DFT results

compound & method & valence-band edge of BN above that of CdS [eV] & conduction-band edge of BN above that of CdS [eV] \\
\hline
hexagonal CdS(10-10) with a hexagonal BN(0001) overlayer, fit 2 & r²SCAN+rVV10 with HSE06 band edges & -0.101 & 3.22 \\